{"formula": "WCr3Al2C2", "sg": "P3m1", "case": "(11-20) surface, 7.2 Å film", "xc": "DFT-PBEsol", "remark": "doubtful", "magnetization M [μB per atom]": 0.32}
{"formula": "Y3MnO6", "sg": "C2/c", "xc": "r2SCAN+U", "magnetization M [μB per atom]": 0.00}
{"formula": "V8O", "sg": "I4/mmm", "xc": "DFT-r2SCAN", "magnetization M [μB per atom]": 0.00}
{"formula": "Ba3Sr6In", "sg": "P2_1/m", "xc": "DFT-r2SCAN", "magnetization M [μB per atom]": 0.00}
{"formula": "YHfGe2", "sg": "Pmn2_1", "xc": "DFT-r2SCAN", "magnetization M [μB per atom]": 0.00}
{"formula": "Ga3VO6", "sg": "Ia-3", "xc": "r2SCAN+U", "magnetization M [μB per atom]": 0.00}
{"formula": "Cs4NaPu3Br12", "sg": "C2/m", "xc": "r2SCAN+U", "magnetization M [μB per atom]": 0.85}
{"formula": "NpP", "sg": "Pm-3m", "xc": "DFT-PBEsol", "magnetization M [μB per atom]": 1.88}